beta-Si3N4 in P63/m, Ge on Si's site next to Mg on Si's site by DFT-r2SCAN (remark: Ge_Si–Mg_Si(-4) has rearranged away from the named sites; some electrons of Ge_Si–Mg_Si(-4) may be the host's own; Ge_Si–Mg_Si(-4) may not be converged) => Eb for (Ge_Si-Mg_Si)⁴⁻ formed from Ge_Si²⁻ + Mg_Si²⁻ (positive if bound) -1.32 eV